r2SCAN gives Er$_6$Cu$_{16}$Al$_7$ [Fm-3m] (remark: 4f moments left out) a magnetic moment of 0.00 μB/atom.
r2SCAN+rVV10 gives AgCl(110) on top of AlN(11-20) a work of separation of 1.30 J/m², a shortest distance across of 2.17 Å and an interface dipole of -0.483 eV.
r2SCAN predicts that ScAl3N4 [Cm] has a largest longitudinal e of 1.81 C/m², a largest longitudinal d of 12.1 pC/N, a largest shear d of 15.2 pC/N, a size of hydrostatic d of 2.7 pC/N, a largest longitudinal g of 98.0 mV m/N and a largest thickness coupling k2 of 11.8 %.
r2SCAN+rVV10 predicts that Ba$_2$Ag$_2$SbAs [P-6m2] has a hole mass (in the ab plane) of 0.13 m_e and a hole mass (along c) of 0.86 m_e.
PBEsol+DMFT predicts that the Mg$_2$Rh (110) surface [I4/mmm] (slab thickness = 4.5 Å) has a largest lasting moment of a d shell in the paramagnet of 0.068 μB, a largest instantaneous moment of a d shell of 0.916 μB and a mass enhancement of the quasiparticles of 1.082.
r2SCAN+rVV10 predicts that Tl$_3$UPu$_3$Te$_8$ [R-3m] has a field gradient Vzz (Tl) of -3.02 ×10²¹ V/m² and a field gradient's asymmetry (Tl) of 0.18.
r2SCAN with HSE06 band edges predicts that WSi$_2$ on top of Si(100), with B segregated at the interface (remark: this method failed its lab check) has an electron barrier of 0.61 eV and a hole barrier of 0.51 eV.
r2SCAN gives the Sc$_3$GeS$_2$ (103) surface [Immm] (top layer Sc$_3$GeS$_2$, then Sc$_3$GeS$_2$) a work function of 3.40 eV.
r2SCAN+rVV10 predicts that Si$_3$Ge(112) [diamond structure (110)] on top of CuBr(110) has a work of separation of 1.20 J/m², a shortest distance across of 2.22 Å and an interface dipole of 0.10 eV.
HSE06 gives interstitial zirconium in zircon (ZrSiO$_4$) a zero phonon line (electron capture at charge +4) of 3.43 eV, a relaxation energy (electron capture at charge +4) of 1.55 eV, a mean phonon energy (electron capture at charge +4) of 54 meV, a classical barrier to nonradiative capture (electron capture at charge +4) of 0.57 eV, an emission peak if radiative (electron capture at charge +4) of 1.88 eV and an emission width at 300 K (electron capture at charge +4) of 0.77 eV.
r2SCAN predicts that RbCmW$_2$O$_8$ [C2/c] has a field gradient Vzz (Rb) of 1.74 ×10²¹ V/m², a field gradient's asymmetry (Rb) of 0.62, a quadrupole coupling size (Rb) of 5.63 MHz, a highest NQR line (Rb) of 2.99 MHz, a field gradient Vzz (W) of 31.0 ×10²¹ V/m² and a field gradient's asymmetry (W) of 0.73.
r2SCAN gives Sc2Sb [P4/nmm] a mean interband ε2 from 800 to 2500 nm of 20.
r2SCAN+rVV10 predicts that NH$_4$SCN [P2$_1$/c] has a field gradient Vzz (C) of -3.50 ×10²¹ V/m², a field gradient's asymmetry (C) of 0.06, a field gradient Vzz (S) of 21.5 ×10²¹ V/m², a field gradient's asymmetry (S) of 0.05, a quadrupole coupling size (S) of 36.0 MHz and a highest NQR line (S) of 18.0 MHz.
r2SCAN + SOC predicts that negative charge carriers (e⁻) in Cu$_2$MgO$_4$ [I4$_1$/a] (remark: The undoped crystal's own electrons and holes change the coefficient by 10 μV/K or more up to 10¹⁹ per cm³ at 900 K, and the second set's often at heavier doping and lower temperature too. Those values hang on the gap, and on giving electrons and holes the same relaxation time. r2SCAN usually makes a gap too narrow) has a Seebeck coefficient at 600 K (doping 1e+18 per cm³) of -669 μV/K, a Seebeck coefficient at 600 K (doping 1e+19 per cm³) of -477 μV/K, a Seebeck coefficient at 600 K (doping 1e+20 per cm³) of -281 μV/K and a Seebeck coefficient at 600 K (doping 1e+21 per cm³) of -108 μV/K.
HSE06 predicts that WIr [Cmmm] has a density of states within about 0.2 eV of the Fermi level of 0.537 states/eV per atom and a mean Fermi velocity of 4.836 10⁵ m/s.
r2SCAN gives LaRhPdAu [Pmmm] a states at the Fermi level of 0.35 per eV per atom.
r2SCAN+rVV10 gives RbMgAuSe$_2$ [Cmme] a rms displacement at 298 K (Au, a) of 0.188 Å, a rms displacement at 298 K (Au, b) of 0.145 Å, a rms displacement at 298 K (Au, c) of 0.147 Å, a rms displacement at 298 K (Se, a) of 0.153 Å, a rms displacement at 298 K (Se, b) of 0.139 Å and a rms displacement at 298 K (Se, c) of 0.144 Å.
r2SCAN predicts that SrCu$_2$GeP [I4mm] has a resistivity times mean free path along worst axis of 23.0 ×10⁻¹⁶ Ω m².
LAK predicts that La$_2$FeAlO$_6$ [P4/mmm] (remark: doubtful: it includes the strain energy of another functional's geometry) has a formation energy of -3.24 eV/atom.
TM gives a 2D slab of Sb$_2$STe$_2$ [R-3m] (2L) an electron effective mass of 0.10 m_e.
r2SCAN gives Ca$_2$Pd$_4$Ga$_3$Si [P-4m2] a bulk modulus of 91 GPa.
r2SCAN+rVV10 with HSE06 band edges gives Se vacancy in AgMg2InSe4 [Cm] (site 2a at 0.41 0 0.78, in the growth that favours it most) (remark: further charges may be stable) a formation energy with Fermi level in mid gap of 1.06 eV.
CHGNet 0.3.0+D3(BJ) (machine-learned potential) predicts that a 2D slab of MoSeTe [P6$_3$mc] (4L) has a cleavage energy of 0.65 J/m2.
r2SCAN gives Ca$_2$MgPt$_3$ [R-3m] an interband ε2 (0.5 eV) of 43, an interband ε2 (0.75 eV) of 64, an interband ε2 (1 eV) of 32, an interband ε2 (1.25 eV) of 22, an interband ε2 (1.5 eV) of 14 and an interband ε2 (2 eV) of 16.